Calculated properties

rock-salt InP (space group Fm-3m) was studied in MS2, where its volume of the unit cell (Z = 4) equals 164.1 Å³. tetragonal AlNi14P (space group P4/mmm) was studied in r²SCAN, where its volume of the unit cell (16 atoms) equals 169.4 Å³ and its volume per atom equals 10.59 Å³.